Calculated properties

MACE-MPA-0 (machine-learned potential) run on In₂Au₃Pd₃ in Pmmm finished: unit cell volume (8 atoms) = 140.4 Å³